Computed values

Bi$_2$Ir (P2$_1$/c), neutral Ir-site vacancy, Ir-rich chemical potentials / r2SCAN+rVV10 / formation energy 1.31 eV
Ga$_3$Ni$_4$Y$_2$Si (P$\bar{4}$m2), neutral Ni-site vacancy (site 2 of 3), 30-atom simulation cell, with respect to the elemental phases / MACE-MPA-0 (machine-learned potential) / formation energy 0.97 eV
ordered Mg$_{0.75}$Zn$_{0.25}$S (P$\bar{4}$3m), neutral Mg-site vacancy, Mg-rich chemical potentials / DFT-r2SCAN / formation energy 6.18 eV
ordered Hf$_{0.25}$Ti$_{0.75}$Si (Pmc2$_1$), neutral Hf-site vacancy, 32-atom simulation cell, with respect to the elemental phases / PET-MAD-S 1.6 (machine-learned potential) / formation energy 3.23 eV
IrK$_2$F$_6$ (P$\bar{3}$m1), neutral F-site vacancy, 27-atom simulation cell, with respect to the elemental phases / SevenNet-0 (machine-learned potential) / formation energy 2.92 eV
MoW$_3$Se$_3$Te$_5$ (Cm), neutral Se-site vacancy (site 2 of 3), 24-atom simulation cell, with respect to the elemental phases / DFT-HSE06 (remark: doubtful: it includes the strain energy of another functional's geometry) / formation energy 3.44 eV
PdTiMg (P4/nmm), neutral Ti-site vacancy, 54-atom simulation cell, with respect to the elemental phases / SevenNet-l3i5 (machine-learned potential) (remark: doubtful: it relaxed to a cell whose proportions differ from the given one's by over 8%) / formation energy 1.89 eV
AlNiTi$_2$ (I4/mmm), neutral Ni-site vacancy, 32-atom simulation cell, with respect to the elemental phases / PET-OMat-S (machine-learned potential) / formation energy 1.28 eV
Cu$_4$AuHf (F$\bar{4}$3m), neutral Cu-site vacancy, 24-atom simulation cell, with respect to the elemental phases / PET-OMat-S (machine-learned potential) / formation energy 0.95 eV
Al$_2$ZnTe$_4$ (I$\bar{4}$), neutral Te-site vacancy, Te-rich chemical potentials / r2SCAN+rVV10 / formation energy 2.90 eV
NbScB$_3$ (Cmcm), neutral B self-interstitial, 50-atom simulation cell, with respect to the elemental phases / DFT-r2SCAN / formation energy 2.38 eV
GaIn$_7$P$_5$As$_3$ (P3m1), neutral In-site vacancy (site 2 of 7), 48-atom simulation cell, with respect to the elemental phases / r2SCAN+SOC (remark: doubtful: it includes the strain energy of another functional's geometry) / formation energy 3.82 eV
CuZnCr4S8 (I-4m2), neutral Cr vacancy, 28-atom cell, from the pure elements / DFT-PBEsol / formation energy 3.39 eV
Ag2BiCuAl4O12 (Immm), neutral O vacancy, O-rich / DFT-r2SCAN / formation energy 2.20 eV
ZnMgSiO$_4$ (Pmc2$_1$), neutral Zn on the Mg site, 28-atom simulation cell, with respect to the elemental phases / DFT-PBEsol / formation energy 2.80 eV
Ir$_5$CrMo$_2$ (Amm2), neutral Ir-site vacancy (site 3 of 3), 32-atom simulation cell, with respect to the elemental phases / DFT-PBEsol / formation energy 3.56 eV